Computed values

Formula & Space group & Method & Remark & Result \\
\hline
Cu2Ga2STe3 & C2 & r²SCAN & - & conventional cell volume 398.5 Å³; number of formula units Z 2; volume per atom 24.90 Å³ \\
AgFeSe2 & Pna21 & r²SCAN & - & cell volume V (16 atoms) 385.4 Å³; volume per atom 24.09 Å³ \\
CsKGe2Bi2 & P3m1 & r²SCAN & - & unit-cell volume 218.8 Å³; number of formula units Z 1 \\
GaAlSb2 & Pmc21 & PET-OMAD-S (machine-learned potential) & - & unit cell volume 230.5 Å³; number of atoms in the cell 8; volume per atom 28.82 Å³ \\
Cu2In2TeSeS2 & P1 & PET-OMat-S+D3(BJ) (machine-learned potential) & - & cell volume 380.0 Å³; number of formula units Z 2; volume per atom 23.75 Å³ \\
Cu2ZnTiS4 & I-4 & PET-MAD-S 1.6 (machine-learned potential) & - & unit-cell volume 301.3 Å³; number of formula units Z 2 \\
Hf3SnC2 & P63/mmc & r²SCAN & - & unit cell volume (Z = 2) 188.5 Å³ \\
Rb3Mn4CuP4 & I4/mmm & r²SCAN & - & conventional cell volume (24 atoms) 551.8 Å³ \\
LiRhGa2 & Fm-3m & PET-OMAD-S (machine-learned potential) & - & volume of the conventional unit cell (16 atoms) 214.3 Å³; volume per atom 13.39 Å³ \\
AgInTeSe & Cc & r2SCAN+rVV10 & - & unit cell volume 486.2 Å³; number of formula units Z 4 \\
Ti2Pt3Cu4 & C2/m & r²SCAN & - & conventional cell volume 246.1 Å³; number of atoms in the cell 18; volume per atom 13.67 Å³ \\
Au2ClBr & P3m1 & PBE & - & cell volume V 336.0 Å³; number of formula units Z 3 \\
Ir2FeGa & Cmcm & r²SCAN & - & cell volume V 435.8 Å³; number of atoms in the cell 32 \\
chalcopyrite-ordered GaInAs2 & - & PBEsol & - & cell volume V 404.6 Å³; number of formula units Z 4 \\
BaGaSnH & P3m1 & PBE & - & volume of the conventional unit cell 98.94 Å³; number of atoms in the cell 4; volume per atom 24.73 Å³ \\
Th2CeO6 & Immm & SevenNet-l3i5 (machine-learned potential) & - & unit cell volume 259.3 Å³; number of atoms in the cell 18; volume per atom 14.41 Å³ \\
Ni6TiSi2Ge2 & Amm2 & HSEsol & - & conventional cell volume 259.9 Å³; number of atoms in the cell 22 \\
TiZrO4 & Cmmm & PBEsol+U & - & unit-cell volume (12 atoms) 139.1 Å³ \\
ZrO2 & P42/nmc & vdW-DF2 & - & cell volume 73.16 Å³; number of formula units Z 2; volume per atom 12.19 Å³ \\
LaCu2O4 & C2/c & r²SCAN & - & volume of the conventional unit cell (28 atoms) 336.6 Å³ \\
CdHgZnS3 & P3m1 & MACE-MPA-0 (machine-learned potential) & - & cell volume 146.9 Å³; number of atoms in the cell 6 \\
ordered In0.5Al0.5P0.5As0.5 & R3m & PBE & - & volume of the unit cell (hexagonal axes, 12 atoms) 298.7 Å³; volume per atom 24.89 Å³ \\
BaMoS3 & P21/m & r²SCAN & - & unit-cell volume (80 atoms) 2088 Å³ \\
CrHfCN & R3m & PBE & not the ground state & unit-cell volume (hexagonal axes) 127.9 Å³; number of atoms in the cell 12; volume per atom 10.66 Å³ \\
ilmenite MgTiO3 & - & HSE06 & - & cell volume V (hexagonal axes) 305.4 Å³; number of atoms in the cell 30 \\
NaLiMgSiTe4 & Pc & HSE06 & - & volume of the conventional unit cell 528.8 Å³; number of formula units Z 2 \\
ordered Mg0.25Zn0.75S & P-43m & PET-OMat-S (machine-learned potential) & - & unit cell volume (8 atoms) 167.3 Å³; volume per atom 20.92 Å³ \\
MgCdS2 & I-42d & AM05 & - & cell volume V 386.7 Å³; number of formula units Z 4 \\
HoAgTe2 & I41/amd & PBEsol & - & volume of the unit cell 443.8 Å³; number of atoms in the cell 16 \\
InGa2As2P & Cm & GFN1-xTB (tight binding) & - & unit cell volume 288.3 Å³; number of formula units Z 2 \\
L12 AuNi3 & - & HISS & - & conventional cell volume 50.39 Å³; number of formula units Z 1 \\
TlScF6 & R-3 & SevenNet-0 (machine-learned potential) & doubtful: it relaxed to a cell whose proportions differ from the given one's by over 8% & unit cell volume (hexagonal axes) 438.3 Å³; number of formula units Z 3; volume per atom 18.26 Å³ \\